DFT results

crystal; space group; functional; position of the reflectivity dip [nm]; reflectance at the dip minimum [%]
Cu3PdY2; Fmmm; r²SCAN; 490; 46
Cu4MgZn8; I4/m; r²SCAN; 740; 61
HfRh5Ta2; Pbam; r²SCAN; 490; 52
AuSi2Sr2; C2/m; r²SCAN; 680; 36
Mg2Ir3Si; R-3m; r²SCAN; 450; 54
HfRh2Yb; P4/mmm; r²SCAN; 420; 35
BiMgPd2; P4/mmm; r²SCAN; 740; 60
Co4Ni; I4/m; r²SCAN; 480; 57
BiSe4Sr2; Pbam; r2SCAN+rVV10; 690; 15
AuIrSc2; P4/mmm; r²SCAN; 440; 32
SrCaLa2Ir; P4/mmm; r²SCAN; 690; 51
AmCsSe2; R-3m; r2SCAN+rVV10; 420; 15
LaCo; R-3m; r2SCAN+rVV10; 660; 52
As2MnRbRu; I-4m2; r²SCAN; 520; 32
In3NiPd2Y3; P-62m; r²SCAN; 660; 47
YZr8; I4/mmm; r²SCAN; 460; 52